{"formula": "BaSrTa2O6", "sg": "Fm-3m", "xc": "rSCAN", "volume of the unit cell (40 atoms) [Å³]": 536.7, "volume per atom [Å³]": 13.42}
{"formula": "Ca2 Cu2 Ga1 La1 O7", "sg": "P1, #1", "xc": "r2SCAN", "cell volume [Å³]": 330.2, "number of formula units Z": 2}
{"formula": "Se6 Sn2 Ti1", "sg": "C2/m, #12", "xc": "PBE+D3(BJ)", "unit cell volume (Z = 2) [Å³]": 432.0}
{"formula": "B2 Co1 Mo2", "sg": "Immm, #71", "xc": "r2SCAN", "unit cell volume (10 atoms) [Å³]": 101.3}
{"formula": "Co5 Th1", "sg": "P6/mmm, #191", "xc": "r2SCAN", "cell volume V [Å³]": 84.78, "number of formula units Z": 1, "volume per atom [Å³]": 14.13}
{"formula": "Ru1 Sn8", "sg": "P-62m, #189", "xc": "rev-vdW-DF2", "unit cell volume [Å³]": 244.8, "number of atoms in the cell": 9}
{"formula": "IrPtSnSiSb", "sg": "P21", "xc": "r²SCAN+rVV10", "unit cell volume (80 atoms) [Å³]": 1540}
{"formula": "Ga1 Hg1 Sb1 Te1", "sg": "R3m, #160", "xc": "PBEsol", "remark": "doubtful: it relaxed to a cell whose proportions differ from the given one's by over 8%", "unit-cell volume (hexagonal axes) [Å³]": 375.8, "number of atoms in the cell": 12, "volume per atom [Å³]": 31.32}
{"formula": "Li2ZnGeTe4", "sg": "I-42m", "xc": "r²SCAN+SOC", "volume of the conventional unit cell [Å³]": 473.2, "number of atoms in the cell": 16}
{"formula": "Au1 Cs3 P1 Rb2 Sb1", "sg": "R3m, #160", "xc": "HSE06", "cell volume V (hexagonal axes, 24 atoms) [Å³]": 969.8}
{"formula": "ordered ZnS0.8Se0.2", "sg": "I-4m2, #119", "xc": "LDA", "unit cell volume (20 atoms) [Å³]": 391.6}
{"formula": "Cd1 K2 S1 Te2 Zn1", "sg": "Cm, #8", "xc": "PBEsol+D3(BJ)", "volume of the conventional unit cell [Å³]": 398.4, "number of formula units Z": 2, "volume per atom [Å³]": 28.45}